Q: What does MACE-MPA-0 (machine-learned potential) give for Hf3TiCN3 (space group Amm2)?
A: The lowest optical phonon at the zone centre (negative if imaginary) is 88.26 cm⁻¹.

Q: What does r2SCAN give for Zn4ZrTiO8 (zinc zirconium titanium oxide) (space group C2/m)?
A: The elastic constant (C46) is 14.7 GPa.

Task: estimate the r²SCAN with HSE06 band edges result for the Pd3Sr/a-HfO2 interface (remark: a learned potential made the glass; doubtful).
Answer: hole barrier 3.81 eV

Q: What does r2SCAN give for Ta4Ni2N (tantalum nickel nitride) (space group Fd-3m) (remark: without LO-TO splitting)?
A: The highest zone-center phonon is 611 cm-1.

Task: estimate the r²SCAN+rVV10 with HSE06 band edges result for cubic MnS (100) with an orthorhombic TaVO5 (100) overlayer.
Answer: valence offset (film less substrate) -3.10 eV and conduction offset (film less substrate) -2.42 eV

Q: What does HSE06 give for K_{Ba} in Ba2GaGeN (space group P2_1/m) (atomic position 2e: 0.19, 0.25, 0.38)?
A: The transition level above valence band (0/-1) is 0.00 eV and the transition level below conduction band (0/-1) is 0.38 eV.

Q: What does HSE06 give for BaGeF6 (space group Fm-3m)?
A: The theoretical least direct gap is 8.67 eV and the theoretical band gap with spin-orbit coupling is 8.66 eV.

Task: estimate the r2SCAN result for CaTaO2N (space group Pmc21).
Answer: elastic constant (C44) 82.0 GPa, elastic constant (C55) 116 GPa and elastic constant (C66) 104 GPa

Task: estimate the r2SCAN result for NaGaH3BP2O10 (space group C2/c).
Answer: theoretical band gap 6.07 eV

Q: What does r2SCAN give for intermetallic Ti5Ga3 (space group I4/mcm)?
A: The electrons per atom (filled shells, Ti 3d) is 2.9, the band centre from the Fermi level (filled shells, Ti 3d) is -1.40 eV, the electrons per atom (filled shells, Ga 4s) is 1.2, the band centre from the Fermi level (filled shells, Ga 4s) is -6.79 eV, the electrons per atom (filled shells, Ga 4p) is 2.7 and the band centre from the Fermi level (filled shells, Ga 4p) is -2.42 eV.

Q: What does r²SCAN+U and HSE06 give for LiTiSi2O6 clinopyroxene (space group C2/c)?
A: The electronic permittivity is 3.04, the ionic permittivity is 9.09, the refractive index is 1.74, the birefringence is 0.020, the reflectance below the gap is 0.073 and the electronic polarisability is 10.3 Å³ per formula unit.

Task: estimate the r²SCAN with HSE06 band edges result for Ti_{Al} in Ca4Al2Si2O11 (space group C2).
Answer: emission width at 300 K (hole capture at charge 0) 0.80 eV

Task: estimate the r2SCAN result for Ti4ON (space group I4_1md).
Answer: resistivity times mean free path along worst axis 22.8 ×10⁻¹⁶ Ω m²

Q: What does r²SCAN+rVV10 give for KCd4AsP2 (space group R-3m)?
A: The quadrupole coupling size (As) is 28.4 MHz, the highest NQR line (As) is 14.2 MHz, the field gradient Vzz (P) is 0.46 ×10²¹ V/m² and the field gradient's asymmetry (P) is 0.00.

Experimentally, Mg2Ge (Fm-3m) has an electronic permittivity of 13.9.
Q: What does PBE give for cubic magnesium germanide?
A: The electronic permittivity is 16.9.

Q: What does HSE06 give for Sr2CrO3Cl (space group P4/nmm)?
A: The theoretical band gap is 3.85 eV.

Q: What does evGW0@r²SCAN give for CaZn4Se4Te (space group Imm2)?
A: The theoretical band gap is 2.35 eV.

Q: What does r²SCAN+rVV10 give for Pb2AsAt (space group R-3m)?
A: The theoretical band gap is 0.00 eV.

Task: estimate the HSE06 result for Co_{Cd} in Cd2OSe (space group I-42d).
Answer: transition level above valence band (+1/0) 0.20 eV and transition level below conduction band (+1/0) 0.64 eV

Q: What does r²SCAN+rVV10 give for the hexagonal Mg (10-10)/cubic Nb3Sn (100) interface?
A: The work of separation is 2.32 J/m², the shortest distance across is 2.76 Å and the contact potential is -0.105 eV.

Task: estimate the HSE06 result for BaSrMg (space group F-43m).
Answer: formation energy 0.14 eV/atom

Task: estimate the r²SCAN+U result for CsMgTiF6 (cesium magnesium titanium fluoride) (space group Imma).
Answer: quadrupole coupling size (Mg) 6.58 MHz, highest NQR line (Mg) 1.97 MHz, field gradient Vzz (Ti) 6.95 ×10²¹ V/m², field gradient's asymmetry (Ti) 0.73, quadrupole coupling size (Ti) 41.5 MHz and highest NQR line (Ti) 8.39 MHz

Task: estimate the CHGNet 0.3.0 (machine-learned potential) result for CoSn2 (cobalt distannide) (space group I4/mcm) (uniaxial strain ∥ [110]: +1.5%).
Answer: lowest optical phonon at the zone centre (negative if imaginary) 12.70 cm⁻¹

Q: What does r²SCAN + spin-orbit coupling give for electrons in K(HF)(H2PO4) (space group P21/c)?
A: The Seebeck coefficient at 600 K (doping 1e+18 per cm³) is -502 μV/K, the Seebeck coefficient at 600 K (doping 1e+19 per cm³) is -306 μV/K and the Seebeck coefficient at 600 K (doping 1e+20 per cm³) is -130 μV/K.